Simulation summary

formula & symmetry & method & result \\
\hline
CdCN2 & #166 & r²SCAN & fixed-lattice dE_VBM/dT at 300 K 0.33 meV/K; VBM ZPR (fixed lattice) 157 meV; electron–phonon renormalisation of the valence band maximum at 300 K with fixed lattice parameters 216 meV \\
Cd2Ge2AsP3 & #5 & r²SCAN & conduction band edge slope dE_c/dT at 300 K with fixed lattice parameters -0.14 meV/K; fixed-lattice zero-point renormalisation of the conduction band edge -22 meV; phonon-induced CBM shift at T = 300 K in a fixed cell -52 meV \\